molybdenite (moly disulfide) [P6_3/mmc], v_S–C_S center | r2SCAN | energy of the lowest-lying structure found with net charge -2 and pair distance 4.77 Å, referenced to the closest pair: 0.57 eV
zinc-blende gallium monoarsenide [F-43m], O_As–B_Ga center | r2SCAN | energy of the lowest-lying structure found with net charge +1 and pair distance 4.7 Å, referenced to the closest pair: 0.09 eV